Simulation summary

* tetragonal Mo8Ta in I4/mmm, no. 139, Pb_Mo (next to 6 Mo and 2 Ta), 1/24 substitution: v2-sregTM electronic DOS in a window of about ±0.4 eV centered on the Fermi energy 0.607 states/eV per atom
* CaPd6Bi in Amm2: vdW-DF3-opt2 electronic DOS in a window of about ±0.4 eV centered on the Fermi energy 0.528 states/eV per atom
* monoclinic MgTi2 in C2/m, no. 12: HSE06 (remark: doubtful: the average over energy may be far from the value at the Fermi level itself, and can even change the other way) electronic DOS in a window of about ±0.4 eV centered on the Fermi energy 0.457 states/eV per atom
* MoVS3Se in Pmm2, neutral S-on-Se antisite, 24-atom cell: r2SCAN electronic DOS in a window of about ±0.4 eV centered on the Fermi energy 0.490 states/eV per atom
* tetragonal indium metal in I4/mmm, no. 139: rSCAN electronic DOS in a window of about ±0.4 eV centered on the Fermi energy 0.479 states/eV per atom
* tetragonal Ag2NbPd5 in I4/mmm, no. 139: r²SCAN+D3(BJ)-ATM electronic DOS in a window of about ±0.4 eV centered on the Fermi energy 0.438 states/eV per atom
* tetragonal CoFe6Mn in I4/mmm, no. 139: PBEsol electronic DOS in a window of about ±0.4 eV centered on the Fermi energy 1.057 states/eV per atom, DOS spin polarization near EF 32.39 %, highest spin moment of any atom 2.234 μ_B
* monoclinic C9Ge5Si2 in Pm, no. 6, Li_Si (next to 1 C), x_Li = 25%: optB88-vdW electronic DOS in a window of about ±0.4 eV centered on the Fermi energy 0.154 states/eV per atom
* trigonal Cu2GaNi3 in P-3m1, no. 164, Fe_Cu, 1/12 substitution: r2SCAN electronic DOS in a window of about ±0.4 eV centered on the Fermi energy 0.506 states/eV per atom, DOS spin polarization near EF -8.97 %, total magnetic moment per cell 5.264 μ_B, highest spin moment of any atom 3.155 μ_B
* tetragonal BaLaTe2 in P4/mmm, no. 123, S_Te (next to 4 Ba and 2 La), 1/16 substitution: HSE06 electronic DOS in a window of about ±0.4 eV centered on the Fermi energy 0.369 states/eV per atom
* GdFe5 in P6/mmm, neutral Fe vacancy (8-fold site), 36-atom cell: HSEsol electronic DOS in a window of about ±0.4 eV centered on the Fermi energy 0.451 states/eV per atom, DOS spin polarization near EF -50.09 %, total magnetic moment per cell 29.95 μ_B, highest spin moment of any atom 7.575 μ_B
* tetragonal AgMg2Sc3 in P4/mmm, no. 123, Li_Ag, x_Li = 11.1%: HSE06 electronic DOS in a window of about ±0.4 eV centered on the Fermi energy 0.679 states/eV per atom
* hexagonal Ni3Sc2Si in P63/mmc, no. 194, neutral Va_Sc, supercell size: 36 atoms: r2SCAN electronic DOS in a window of about ±0.4 eV centered on the Fermi energy 0.560 states/eV per atom
* tetragonal Ca2PdSi3Zn4 in P-4m2, no. 115, Cd_Ca, 1/8 substitution: WC electronic DOS in a window of about ±0.4 eV centered on the Fermi energy 0.322 states/eV per atom
* trigonal Co2P2Ta in P-3m1, no. 164: r2SCAN electronic DOS in a window of about ±0.4 eV centered on the Fermi energy 0.531 states/eV per atom
* monoclinic Ag2Pt2ScY in Pm, no. 6: r²SCAN+D3(BJ)+SOC electronic DOS in a window of about ±0.4 eV centered on the Fermi energy 0.459 states/eV per atom
* tetragonal Al2YZn2 in I4/mmm, no. 139, In_Al, 1/10 substitution: HSEsol electronic DOS in a window of about ±0.4 eV centered on the Fermi energy 0.219 states/eV per atom
* trigonal ordered Sr0.25Ca0.75Zn2 in P3m1, no. 156, neutral Va_Zn (site 2 of 4), supercell size: 36 atoms: r²SCAN+SOC electronic DOS in a window of about ±0.4 eV centered on the Fermi energy 0.465 states/eV per atom
* trigonal Pt3S6Te2Ti in P3m1, no. 156: rVV10 electronic DOS in a window of about ±0.4 eV centered on the Fermi energy 0.716 states/eV per atom, DOS spin polarization near EF 6.23 %, highest spin moment of any atom 0.246 μ_B
* cubic yttrium hexaboride in Pm-3m, no. 221, Ba_Y, 1/4 substitution: WC electronic DOS in a window of about ±0.4 eV centered on the Fermi energy 0.115 states/eV per atom
* rhombohedral Ni3RuSi4 in R3, no. 146, Ge_Si (next to 6 Ni, 1 Ru and 6 Si), 1/16 substitution: MVS electronic DOS in a window of about ±0.4 eV centered on the Fermi energy 0.288 states/eV per atom
* tetragonal AlNaSi in P4/nmm, no. 129, Ga_Si, 1/8 substitution: LDA electronic DOS in a window of about ±0.4 eV centered on the Fermi energy 0.165 states/eV per atom
* monoclinic MoTe6V2 in C2/m, no. 12: r²SCAN+rVV10 electronic DOS in a window of about ±0.4 eV centered on the Fermi energy 0.459 states/eV per atom
* TaCrGaC in P-3m1, Se substituting for C (next to 6 Cr), 1 in 8: r2SCAN electronic DOS in a window of about ±0.4 eV centered on the Fermi energy 0.635 states/eV per atom